Task: estimate the r2SCAN result for a (100) film of SrPd2InSn (about 9 Å thick (on the ordered crystal's own axes), with Ge for the outermost Sn).
Answer: computed bandgap energy 0.00 eV

Q: What does r2SCAN give for SrFeRuGe₂ in I4̄m2?
A: The resistivity × MFP, worst axis is 31.7 ×10⁻¹⁶ Ω m² and the spin polarization of the current is 29 %.

Q: What does r2SCAN+rVV10 give for CuC₆O₆S₂F₄·6H₂O in P1̄?
A: The C45 is -5.2 GPa, the C46 is 2.8 GPa and the C56 is -6.8 GPa.

Task: estimate the r2SCAN result for LaAlF₆ in R3̄m.
Answer: total magnetic moment per atom 0.00 Bohr magnetons per atom